- tetragonal ZrPt7Si2 (space group I4/mmm, tetragonal): r²SCAN electronic DOS at the Fermi energy 0.21 per eV per atom
- monoclinic YAu6Ga (space group C2/m, monoclinic): r²SCAN mean atoms-in-molecules (AIM) basin volume for Y 13.5 Å³, mean atoms-in-molecules (AIM) basin volume for Au 20.2 Å³, mean atoms-in-molecules (AIM) basin volume for Ga 12.9 Å³
- Cs2TlBi (space group P21/m): HSE06 calculated minimum vertical gap between the valence and conduction bands 0.81 eV, calculated Eg (with SOC) 0.38 eV, calculated direct band gap with SOC 0.47 eV
- spinel nickel cobalt sulphide: r²SCAN single-crystal elastic constant C11 214 GPa, single-crystal elastic constant C12 94.6 GPa, single-crystal elastic constant C44 58.9 GPa
- rhombohedral BaTiO3 (space group R3m): r²SCAN root mean square atomic displacement (Ba, ∥ c, 298 K) 0.070 angstrom, rms displacement of Ba perpendicular to c at 298 K 0.072 angstrom, root mean square atomic displacement (Ti, ∥ c, 298 K) 0.058 angstrom, rms displacement of Ti perpendicular to c at 298 K 0.066 angstrom, root mean square atomic displacement (O, ∥ c, 298 K) 0.078 angstrom, rms displacement of O perpendicular to c at 298 K 0.080 angstrom
- AgSbS16F6 (space group C2/c): r2SCAN+D3(BJ) (remark: without LO-TO splitting) highest optical phonon frequency at Γ 647 cm⁻¹
- orthorhombic Sr5CaAl2O8F2 (space group Fmm2, orthorhombic): r²SCAN Pugh ratio (K/G) 1.61, longitudinal wave speed cL 6.34 km s⁻¹, transverse sound velocity 3.70 km s⁻¹, average acoustic velocity 4.11 km s⁻¹, Debye temperature θD 510 K, minimum phonon thermal conductivity 1.3 W/(m K)
- trigonal BaY2Hf4Se12 (space group P-31m, trigonal): r2SCAN+rVV10 volumetric mass density 6.00 g/cc, E_hull (compound itself excluded from the hull) 47 meV/atom, cohesive energy of the solid 5.47 eV/atom
- cubic ScPtSb(100)/tetragonal Sr2ZnN2(001), coincidence cell 2: r2SCAN+rVV10 with HSE06 band edges Ev(ScPtSb) - Ev(Sr2ZnN2) 0.603 eV, Ec(ScPtSb) - Ec(Sr2ZnN2) -0.241 eV
- tetragonal MgCeSn (space group I4/mmm, tetragonal): SevenNet-l3i5 (machine-learned potential) frequency of the lowest Γ-point optical mode (negative values denote imaginary frequencies) 38.95 cm⁻¹
- BaTeO3 (space group Pnma): r²SCAN O 2p orbital occupancy per atom 5.1, band center ε_2p − E_VBM of occupied O states -2.25 eV
- tetragonal V2Re (space group I4/mmm, tetragonal): r²SCAN atomic volume 14 A^3/atom
- tetragonal LaRh2Ge2 (space group I4/mmm, tetragonal), isolated Fe impurity: r²SCAN (remark: it replaces Rh) dissolution enthalpy under solute-saturated conditions 0.32 eV, volume change of the host lattice -0.2 Å³ per solute atom, impurity moment μ_imp 2.4 μ_B
- orthorhombic LaRhS3 (space group Pnma, orthorhombic): r²SCAN incompressibility 100 GPa
- orthorhombic Cr2Te2S (space group Pbcn, orthorhombic): HSE06 calculated energy gap 0.0 eV
- monoclinic Mg2ScNbN4 (space group P2/m, monoclinic): r²SCAN Nb quadrupolar coupling constant CQ (absolute value) 59.5 MHz, maximum niobium nuclear quadrupole resonance (NQR) frequency 9.92 MHz
- ZrTiSn (space group Pnma): r²SCAN atomic volume 21 A^3/atom
- CdCl2 (space group R-3m), holes: HSE06 + SOC Seebeck coefficient (1e+18 cm⁻³ doping, 900 K) 895 uV/K, Seebeck coefficient (1e+19 cm⁻³ doping, 900 K) 696 uV/K, Seebeck coefficient (1e+20 cm⁻³ doping, 900 K) 498 uV/K, Seebeck coefficient (1e+21 cm⁻³ doping, 900 K) 300 uV/K
- rhombohedral Fe6TeO12 (space group R-3, rhombohedral): r²SCAN calculated minimum vertical gap between the valence and conduction bands 1.50 eV
- monoclinic BaAgBSe3 (space group C2/m, monoclinic): r2SCAN+rVV10 NN B–Se separation 1.94 angstrom, NN Ag–Se separation 2.49 angstrom, NN Ba–Se separation 3.35 angstrom
- hexagonal SrCuSb (10-12) (space group P63/mmc, hexagonal), terminated by CuSb over 2 Sr: r2SCAN+rVV10 surface energy σ 0.9 J/m^2
- monoclinic SrLa2WO7 (space group P21/c, monoclinic), p-type carriers: HSE06 + SOC (remark: The holes are so heavy that they may hop rather than move in bands, which the calculation assumes) Seebeck coefficient (1e+18 cm⁻³ doping, 900 K) 815 uV/K, Seebeck coefficient (1e+19 cm⁻³ doping, 900 K) 617 uV/K, Seebeck coefficient (1e+20 cm⁻³ doping, 900 K) 419 uV/K, Seebeck coefficient (1e+21 cm⁻³ doping, 900 K) 220 uV/K
- tetragonal Ta4Mn3 (space group I4/mmm, tetragonal): GGA-PBEsol formation energy -0.2 eV/atom
- Bi-doped MoSi2(110)/Si(001) interface (Bi on Si site), 1.12×10¹⁴ per cm²: r²SCAN (remark: a nearly equal site gives another shift; an idealized interface; this method failed its lab check) energy difference ΔE for Si-site substitution in bulk-like Si, measured from the main interface site 1.00 eV, substitutional impurity energy in the seventh atomic plane of silicon, referenced to the principal interface site 0.80 eV, energy for Si-site substitution in the third atomic layer of Si with respect to the main interfacial site 0.05 eV, energy for Si-site substitution in the second atomic layer of Si with respect to the main interfacial site 0.13 eV, ΔE vs. main interface site (Si site, atomic layer 1 of Si) 0.00 eV, dopant energy on the Si sublattice deep inside MoSi2, relative to the primary interface site 3.33 eV
- Ba2MnTaO6 (space group I4/mmm): r2SCAN+U vibrational Helmholtz energy A_vib at 50 K 56 meV/atom, vibrational Helmholtz energy A_vib at 100 K 54 meV/atom, vibrational Helmholtz energy A_vib at 200 K 43 meV/atom, vibrational Helmholtz energy A_vib at 298 K 23 meV/atom, vibrational Helmholtz energy A_vib at 600 K -75 meV/atom, vibrational Helmholtz energy A_vib at 1000 K -262 meV/atom
- K2Cu2ThS4 (space group C2/m): r²SCAN single-crystal elastic constant C44 9.4 GPa, single-crystal elastic constant C55 15.7 GPa, single-crystal elastic constant C66 23.6 GPa, single-crystal elastic constant C15 2.8 GPa, single-crystal elastic constant C25 -0.7 GPa, single-crystal elastic constant C35 3.7 GPa
- monoclinic BaBS3 (space group P21/c, monoclinic): HSE06 calculated minimum vertical gap between the valence and conduction bands 3.79 eV, calculated Eg (with SOC) 3.70 eV
- tetragonal K4TlF5 (space group I4/m, tetragonal): HSE06 calculated minimum vertical gap between the valence and conduction bands 5.73 eV, calculated Eg (with SOC) 5.19 eV, calculated direct band gap with SOC 5.21 eV
- LaY2ScSe6 (space group R3), electrons: HSE06 + SOC Seebeck coefficient (1e+18 cm⁻³ doping, 300 K) -667 uV/K, Seebeck coefficient (1e+19 cm⁻³ doping, 300 K) -469 uV/K, Seebeck coefficient (1e+20 cm⁻³ doping, 300 K) -275 uV/K, Seebeck coefficient (1e+21 cm⁻³ doping, 300 K) -106 uV/K
- amorphous Y2O3, La on Y's site, mean over sites: HSE06 (remark: this method missed its lab check; a learned potential made the glass; only 1 of 6 sites gave a value) E_vert(0→+1) referenced to the valence band maximum -0.26 eV, EC − Et, vertical transition 0 → +1 5.56 eV, E_vert(-1→0) referenced to the valence band maximum 3.68 eV, EC − Et, vertical transition -1 → 0 1.54 eV
- rhombohedral KLaTe2 (space group R-3m, rhombohedral): r2SCAN+rVV10 incompressibility 29 GPa
- NbCoRuZn (space group F-43m): r²SCAN (remark: metallic, and in good metals electrons carry most of the heat) Pugh ratio (K/G) 2.38, longitudinal wave speed cL 5.70 km s⁻¹, transverse sound velocity 2.96 km s⁻¹, average acoustic velocity 3.31 km s⁻¹, Debye temperature θD 412 K, minimum phonon thermal conductivity 1.1 W/(m K)